Simulation summary

At the PET-MAD, on structures that it relaxed and DFT didn't level, the (01-18) facet of MnNi4Ga3 intermetallic (R-3m) (remark: on (01−18), next to Mn and Ni) shows a MLIP energy of adjacent coadsorbed H2 fragments (MLIP-relaxed structures) of -1.63 eV.